When hexagonal Ta9N8 (No. 187) is calculated with DFT (r2SCAN), the magnetic moment is 0.00 μB per atom.
When KPdZrF7 (Pnna) is calculated with hybrid DFT (HSE06), the calculated direct band gap is 4.05 eV.
We ran r²SCAN+rVV10 on GaSb (110) deposited on HfS3 (001) and found that its interfacial work of separation is 0.24 J/m2, its shortest nearest-neighbor distance across the interface is 2.43 angstrom and its potential step due to the interface dipole is -0.80 eV.
We ran r²SCAN+U+rVV10 on hexagonal MoO3 (No. 176) and found that its compression modulus is 45 GPa.
When orthorhombic InGa3AsPSb2 (No. 24) is calculated with DFT (PBEsol), the energy relative to the composition-weighted average of InGa3P2Sb2 and InGa3As2Sb2 in their P-4m2 forms is -0.153 meV/atom.
We ran r²SCAN with HSE06 band edges on Ca3Cr/a-SiO2 (remark: a learned potential made the glass; doubtful) and found that its p-type SBH is 6.117 eV.
When Co (Fm-3m) (at 600 K) is calculated with DFT (r2SCAN), the median mean free path (MFP) of heat-conducting phonons is 11 nm, the median group speed of heat-conducting phonon modes is 2.8 km/s and the median phonon lifetime (heat-carrying modes) is 3.4 ps.
We ran DFT (r2SCAN) on tetragonal La2Pt4GaGe3 (No. 115) and found that its density of states at the Fermi energy including spin-orbit interaction is 0.49 per eV per atom.